Computed values

With PBEsol+D3(BJ), we obtain for InAl5As3P3 in P3m1 (external pressure of 6 GPa) a computed minimum direct band gap of 1.386 eV.